Computed values

Formula	Symmetry	Method	Result
Ti$_{2}$CH	R$\bar{3}$m	DFT-r2SCAN	volume of the conventional unit cell (hexagonal axes, 24 atoms) 243.8 Å³
BaYCuSe$_{3}$	P2$_{1}$/m	r²SCAN+rVV10	unit cell volume 320.3 Å³; number of atoms in the cell 12
hcp Ni	P6$_{3}$/mmc	PET-OMat-S (machine-learned potential)	conventional cell volume 21.63 Å³; number of atoms in the cell 2
ZnSiO$_{3}$ ilmenite	-	DFT-PBEsol	cell volume V (hexagonal axes, Z = 6) 271.6 Å³
Ag$_{4}$TeS$_{5}$	P$\bar{1}$	r²SCAN+rVV10	volume of the conventional unit cell 484.2 Å³; number of formula units Z 2
NiPt$_{3}$Ge$_{2}$Si$_{2}$	Pm	DFT-PBE	conventional cell volume (Z = 1) 123.0 Å³
LiBaBi	Pnma	r²SCAN+rVV10	conventional cell volume (12 atoms) 383.6 Å³
Ba$_{2}$Zn$_{7}$Cd	P$\bar{4}$m2	DFT-r2SCAN	unit cell volume 227.5 Å³; number of formula units Z 1
CaNi2O3(O2)	Pmmn	r²SCAN+U	volume of the unit cell (Z = 2) 205.6 Å³
V$_{2}$O$_{5}$	Cmcm	PBE+D3(BJ)	unit cell volume 402.3 Å³; number of atoms in the cell 28
W$_{2}$PtS$_{4}$Se$_{2}$	Cm	PBE+D3(BJ)	volume of the conventional unit cell (Z = 2) 346.7 Å³
Ba$_{9}$B$_{60}$O$_{20}$	C2	DFT-r2SCAN	unit-cell volume (Z = 2) 1776 Å³
Y$_{4}$SnPSe$_{2}$	P2/m	r²SCAN+rVV10	unit cell volume 201.0 Å³; number of formula units Z 1
NaMn3O6	Cm	DFT-PBE	unit cell volume 452.8 Å³; number of atoms in the cell 40; volume per atom 11.32 Å³
GdPd$_{4}$	I4/m	DFT-r2SCAN	cell volume (10 atoms) 171.0 Å³
CsLu$_{2}$Br$_{7}$	Cmmm	mBEEF	unit cell volume (20 atoms) 701.4 Å³